{"formula": "silver subfluoride (Ag₂F)", "case": "dilute Mg_{Ag}", "xc": "r2SCAN meta-GGA", "enthalpy of solution at saturation [eV]": 3.35, "volume change [Å³ per solute atom]": 4.2}
{"formula": "CdAl₄As₄Se", "sg": "R3m, #160", "case": "Co_{Al}, on the 3a site, fractional coordinates 0, 0, 0.4", "xc": "r²SCAN with HSE06 band edges", "emission FWHM at 300 K for electron capture in charge state 0 [eV]": 0.27}
{"formula": "Li2TlPO4", "sg": "I-42m", "xc": "DSH", "calculated minimum direct energy gap [eV]": 5.812}
{"formula": "Sc₃Ru₃SiAs₂", "sg": "P6̄2m, #189", "xc": "r2SCAN meta-GGA", "ε2^inter(0.5 eV)": 8.8, "ε2^inter(0.75 eV)": 7.5, "ε2^inter(1 eV)": 6.0, "ε2^inter(1.25 eV)": 8.5, "ε2^inter(1.5 eV)": 16, "ε2^inter(2 eV)": 23}
{"formula": "PtSi on BeTe(001)", "xc": "r2SCAN meta-GGA", "interfacial energy [J/m2]": 0.995}
{"formula": "Al4AsS3", "sg": "I4/mmm", "case": "+2.4% uniaxial strain along [001]", "xc": "r2SCAN meta-GGA", "remark": "without LO-TO splitting", "highest optical phonon frequency at Γ [cm⁻¹]": 293}
{"formula": "Ta₃Be₂B₄", "sg": "C2/m, #12", "xc": "r2SCAN meta-GGA", "density of electronic states at εF [per eV per atom]": 0.17}
{"formula": "nickel trialuminide (NiAl₃)", "sg": "C2/m, #12", "case": "under uniaxial strain of +1% in the [100] direction", "xc": "MEAM (force field)", "volume per atom [Å3/atom]": 14.1}
{"formula": "Ti₂MoGe₂", "sg": "P4/mbm, #127", "case": "(100)-oriented surface, slab thickness = 13.2 Å", "xc": "SevenNet-0 (machine-learned potential)", "surface energy σ [J/m2]": 1.96}
{"formula": "Mg₂Y₃", "sg": "P4/mmm, #123", "case": "(110)-oriented surface, slab thickness = 10.4 Å", "xc": "DFT (PBEsol)", "work function [eV]": 3.42}
{"formula": "BaCuSiTe₃", "sg": "Pc, #7", "xc": "r²SCAN's bands fitted to HSE06's (with spin-orbit coupling)", "band gap used in the calculation (HSE06 with spin-orbit coupling) [eV]": 1.95}
{"formula": "Tl₂NpW₃O₁₂", "sg": "R3̄m, #166", "xc": "r2SCAN meta-GGA", "conduction-band density-of-states effective mass [mₑ]": 1.2, "Nc at 300 K [per cm³]": 3.2e+19, "energy separation to the next conduction band of the same spin [eV]": 0.00, "exchange splitting between the conduction band minima of the two spin channels [eV]": 0.31, "effective mass of a hole (m*h) [mₑ]": 6.5, "density of states effective mass of holes [mₑ]": 4.4}
{"formula": "Sr₂Au₅Sb₃", "sg": "Ibam, #72", "xc": "r²SCAN+rVV10", "bare plasma frequency ωpl [eV]": 2.88, "rms band velocity at the Fermi level [×10⁵ m/s]": 4.91, "resistivity–mean free path product (ρλ) [×10⁻¹⁶ Ω m²]": 31.5, "plasma frequency along the direction where it is lowest [eV]": 2.74, "ħω_p (max) [eV]": 3.05, "figure of merit ρλ along the optimal transport axis [×10⁻¹⁶ Ω m²]": 28.7}
{"formula": "Cs₂HgBr", "sg": "Cmcm, #63", "case": "(001)-oriented surface, slab thickness = 10.3 Å", "xc": "DFT (PBEsol)", "D(E) averaged from about 0.2 eV below to about 0.2 eV above EF [states/eV per atom]": 0.488}
{"formula": "germanium (Ge)", "sg": "P4₂/mnm, #136", "case": "neutral V_{Ge} (site 2 of 2), 48-atom supercell, referenced to the pure elements", "xc": "Tersoff (force field)", "E_f [eV]": 2.92}
{"formula": "RbP₁₅", "sg": "P1̄, #2", "xc": "HSE06 hybrid DFT", "calculated electronic band gap Eg with SOC included [eV]": 2.01}